Computed values

When LiFe2CuO6 (lithium iron copper oxide) (R32) is calculated with MACE-MPA-0 (machine-learned potential) (remark: not the ground state), the unit cell volume (hexagonal axes, 30 atoms) is 310.9 Å³ and the volume per atom is 10.36 Å³.
We ran SevenNet-0 (machine-learned potential) on CaPdMnGe2 (I-4m2) and found that its volume of the conventional unit cell is 187.2 Å³ and its number of formula units Z is 2.
When Zr4GeAs7 (Pm) is calculated with PET-MAD-S 1.6 (machine-learned potential), the volume of the conventional unit cell is 231.1 Å³ and the number of atoms in the cell is 12.
We ran r2SCANh on rock-salt CaS (Fm-3m) and found that its volume of the conventional unit cell (8 atoms) is 184.8 Å³.
When Li4Pr4OsMo7O32 (P1) is calculated with r2SCANh, the volume of the unit cell (48 atoms) is 612.0 Å³.
We ran PBEsol on Zn15Sn16BSb32 (P-4) and found that its cell volume V is 1967 Å³ and its number of formula units Z is 1.
When ordered Sc0.5In0.5N (Pmm2) is calculated with PBEsol, the cell volume V (12 atoms) is 142.9 Å³.
We ran r²SCAN on La2TeS (R-3m) and found that its cell volume V (hexagonal axes) is 355.9 Å³, its number of formula units Z is 3 and its volume per atom is 29.66 Å³.
When CsFeO2 (cesium iron oxide) (C2/c) is calculated with r2SCAN+rVV10, the volume of the conventional unit cell (16 atoms) is 319.5 Å³.
When NbSi6C7 (R3m) is calculated with MACE-MPA-0 (machine-learned potential), the conventional cell volume (hexagonal axes) is 467.8 Å³ and the number of atoms in the cell is 42.
When NaMgScTeSe2 (R-3m) is calculated with r²SCAN, the unit cell volume (hexagonal axes, 36 atoms) is 936.0 Å³ and the volume per atom is 26.00 Å³.
When Ti4WN5 (titanium tungsten nitride) (I4/mmm) is calculated with MACE-MPA-0 (machine-learned potential), the unit-cell volume is 193.7 Å³, the number of formula units Z is 2 and the volume per atom is 9.684 Å³.
We ran r²SCAN on monoclinic Cu2GeS3 (Cc) and found that its unit cell volume (Z = 4) is 438.7 Å³.
We ran HSE06 on Ge4RuP4 (P1) and found that its conventional cell volume is 162.0 Å³ and its number of formula units Z is 1.
When InBiS2 (indium bismuth sulfide) (R-3m) is calculated with HSE06, the cell volume V (hexagonal axes) is 317.4 Å³ and the number of atoms in the cell is 12.
We ran PBEsol on spinel CuGa2O4 (Fd-3m) and found that its conventional cell volume is 577.4 Å³, its number of formula units Z is 8 and its volume per atom is 10.31 Å³.
We ran r2SCAN+rVV10 on YAlCO (R-3m) and found that its unit cell volume (hexagonal axes, Z = 6) is 319.0 Å³.
We ran PET-OMat-S+D3(BJ) (machine-learned potential) on gold(I) iodide (P4_2/ncm) and found that its cell volume (Z = 4) is 250.2 Å³.
When magnesium sulfate (I-4) is calculated with PBEsol, the unit cell volume is 208.8 Å³, the number of formula units Z is 2 and the volume per atom is 17.40 Å³.
We ran r²SCAN on BaCu2GeS4 (I222) and found that its unit cell volume is 368.3 Å³ and its number of atoms in the cell is 16.
We ran MACE-MPA-0+D3(BJ) (machine-learned potential) on ordered Ba0.5Sr0.5O2 (Cmmm) and found that its cell volume V (12 atoms) is 190.7 Å³.
When manganese(II) sulfide (Fm-3m) is calculated with r²SCAN (remark: not the ground state), the unit-cell volume (8 atoms) is 142.3 Å³ and the volume per atom is 17.78 Å³.
We ran r2SCAN+rVV10 on copper(II) iodide (P-3m1) and found that its unit-cell volume (Z = 1) is 87.36 Å³.
We ran r²SCAN on CaZn3S4 (calcium zinc sulfide) (Pmn2_1) and found that its conventional cell volume (Z = 2) is 333.3 Å³ and its volume per atom is 20.83 Å³.
When BaCaAu2Ag2 intermetallic (P-3m1) is calculated with SevenNet-l3i5 (machine-learned potential), the cell volume is 160.1 Å³ and the number of formula units Z is 1.
We ran r²SCAN on Ba2ZrNbO6 (barium zirconium niobium oxide) (Fm-3m) and found that its conventional cell volume is 572.4 Å³ and its number of atoms in the cell is 40.
We ran r²SCAN on SrSn intermetallic (Cmcm) and found that its volume of the conventional unit cell (8 atoms) is 279.0 Å³.
We ran r2SCAN+rVV10 on Zr3O7 (P-1) and found that its unit cell volume is 932.0 Å³, its number of atoms in the cell is 80 and its volume per atom is 11.65 Å³.
We ran rVV10 on V5Se2 (vanadium selenide) (I4/mmm) and found that its volume of the conventional unit cell is 224.0 Å³, its number of formula units Z is 2 and its volume per atom is 16.00 Å³.
When La2YF3Br6 (C2/m) is calculated with rev-vdW-DF2, the unit cell volume is 726.8 Å³ and the number of atoms in the cell is 24.
When α-cesium lead bromide is calculated with PBE, the unit cell volume (Z = 1) is 216.2 Å³.
When In2AlNP2 (P3m1) is calculated with PBEsol, the cell volume is 121.6 Å³ and the number of atoms in the cell is 6.